Fr2SiS3 (C2/m, monoclinic); r2SCANh; unit cell volume: 848.4 Å³; number of formula units Z: 4
RuO2 (P4_2/mnm, tetragonal); LDA; volume of the unit cell: 60.52 Å³; number of atoms in the cell: 6
NbHfLaO5 (Pca2_1, orthorhombic); r2SCAN+rVV10; unit cell volume: 430.7 Å³; number of atoms in the cell: 32
SrLi2SiO4 (P3_121, trigonal); PET-OMat-S (machine-learned potential); unit cell volume: 279.3 Å³; number of atoms in the cell: 24
OsRb2O2F4 (C2/m, monoclinic); SevenNet-0 (machine-learned potential); unit-cell volume: 308.5 Å³; number of atoms in the cell: 18
Al4Zn2La2SiGe (Amm2, orthorhombic); HISS; cell volume: 392.2 Å³; number of atoms in the cell: 20
CuAgTi2 (P4mm, tetragonal); PBEsol; conventional cell volume (4 atoms): 60.42 Å³
antiperovskite InLa3C; OFR2; cell volume V (5 atoms): 140.2 Å³